Computed values

K3Bi2NpTe6 (C2/m), 237Np Mössbauer spectrum by r²SCAN+rVV10 -> isomeric shift of Np referred to NpAl2 23 mm/s
Np2O2S (P-3m1, #164), 237Np Mössbauer resonance by r2SCAN -> isomeric shift of Np referred to NpAl2 22 mm/s
NpTiS3 (Pnma, #62), 237Np Mössbauer resonance by r2SCAN -> isomeric shift of Np referred to NpAl2 27 mm/s
Ca3CeNp2N6 (C2/m, #12), 237Np Mössbauer resonance by r2SCAN -> isomeric shift of Np referred to NpAl2 -12 mm/s
TlNp2Br8 (P-1, #2), 237Np Mössbauer resonance by r2SCAN -> isomeric shift of Np referred to NpAl2 17 mm/s